Computed values

Within HSE06 hybrid DFT, Ca2AlSbO6 [C2/m] is found to have a lowest zone-center optical phonon frequency (negative if imaginary) of 70.62 cm⁻¹.

Within PET-OMat-S (machine-learned potential), CoPtNi2Al4 [P4mm] is found to have a lowest zone-center optical phonon frequency (negative if imaginary) of 69.83 cm⁻¹.

Sr2CdBi2 [Cmc2_1] was studied in HSE06 hybrid DFT, where its lowest zone-center optical phonon frequency (negative if imaginary) equals 41.62 cm⁻¹.

CoNiZn2 [P4/mmm] was studied in HSE06 hybrid DFT, where its lowest zone-center optical phonon frequency (negative if imaginary) equals 106.5 cm⁻¹.